DFT results

According to r2SCAN+rVV10, FeNb$_{4}$Te$_{4}$ (Pbam) has an energy above hull of 0.0 meV/atom, a cohesive energy of 5.13 eV/atom, a states at Fermi level of 0.44 per eV per atom, an unenhanced Sommerfeld coefficient of 9.45 mJ/(mol K²), a density of 6.65 g/cm³ and a formation energy with spin-orbit coupling of -0.459 eV/atom.
At the GGA-PBEsol level, YPtSb (F-43m) shows a mean linear thermal expansion coefficient at 300 K of 9.501 10⁻⁶/K, a mean Grüneisen parameter at 300 K of 1.832, a heat capacity at constant pressure at 300 K of 73.20 J/(mol K) and an entropy at 298.15 K of 115.32 J/(mol K).
According to r²SCAN, TiTa$_{3}$C$_{2}$As$_{2}$ (P3m1) has an energy above hull of 9 meV/atom, a cohesive energy of 6.98 eV/atom, a states at Fermi level of 0.25 per eV per atom, an unenhanced Sommerfeld coefficient of 4.64 mJ/(mol K²), a density of 11.39 g/cm³ and a formation energy with spin-orbit coupling of -0.788 eV/atom.
According to r2SCAN+rVV10, NaCl-type neodymium bismuthide (NdBi) (remark: 4f levels left out) has an energy above hull of 0.0 meV/atom, a states at Fermi level of 0.12 per eV per atom, an unenhanced Sommerfeld coefficient of 0.56 mJ/(mol K²), a density of 8.66 g/cm³ and a formation energy with spin-orbit coupling of -1.198 eV/atom. In the lab, it shows a formation enthalpy of -53.2 kcal/mol (NaCl type).
According to r²SCAN, SrYIr$_{4}$ (F$\bar{4}$3m) has an energy above hull of 40 meV/atom, a cohesive energy of 6.32 eV/atom, a states at Fermi level of 0.96 per eV per atom, an unenhanced Sommerfeld coefficient of 13.56 mJ/(mol K²), a density of 14.23 g/cm³ and a formation energy with spin-orbit coupling of -0.589 eV/atom.
At the r²SCAN level, Sc3IrGa5 (P-62m) shows an energy above hull of 0.0 meV/atom, a cohesive energy of 4.52 eV/atom, a states at Fermi level of 0.29 per eV per atom, an unenhanced Sommerfeld coefficient of 6.12 mJ/(mol K²), a density of 7.18 g/cm³ and a formation energy with spin-orbit coupling of -0.810 eV/atom.
According to r²SCAN, YMn2P2 (I4/mmm) has an energy above hull of 152 meV/atom, a cohesive energy of 4.40 eV/atom, a states at Fermi level of 0.54 per eV per atom, an unenhanced Sommerfeld coefficient of 6.35 mJ/(mol K²) and a density of 5.38 g/cm³.
At the r²SCAN level, Hf$_{6}$Sb$_{2}$As (P$\bar{6}$2m) shows an energy above hull of 28 meV/atom, a cohesive energy of 5.75 eV/atom, a states at Fermi level of 0.75 per eV per atom, an unenhanced Sommerfeld coefficient of 15.84 mJ/(mol K²), a density of 12.29 g/cm³ and a formation energy with spin-orbit coupling of -0.629 eV/atom.